Task: estimate the r2SCAN meta-GGA result for the 237Np Mössbauer parameters of Li2SrNpBr8 (space group P-1).
Answer: Np isomer shift relative to NpAl2 -1 mm/s

Q: What does r2SCAN meta-GGA give for the 237Np Mössbauer parameters of CsRbNpCl6 (space group P-31c)?
A: The Np isomer shift relative to NpAl2 is -5 mm/s.

Q: What does r2SCAN meta-GGA give for the 237Np Mössbauer parameters of Cs2AgNpI6 (space group P-3m1)?
A: The Np isomer shift relative to NpAl2 is 28 mm/s.

Task: estimate the r2SCAN meta-GGA result for the 237Np Mössbauer parameters of K2InNpBr6 (space group P2_1/c).
Answer: Np isomer shift relative to NpAl2 29 mm/s

Q: What does r2SCAN meta-GGA give for the 237Np Mössbauer parameters of RbSrNpCl6 (space group P-31c)?
A: The Np isomer shift relative to NpAl2 is 30 mm/s.

Q: What does r2SCAN meta-GGA give for the 237Np Mössbauer parameters of Np(BH4)3 (space group Fm-3c)?
A: The Np isomer shift relative to NpAl2 is 28 mm/s and the Np quadrupole coupling constant is 0.00 mm/s.

Task: estimate the r2SCAN+rVV10 result for the 237Np Mössbauer spectrum of CsRb3Np2Te6 (space group C2/m).
Answer: Np isomer shift relative to NpAl2 9 mm/s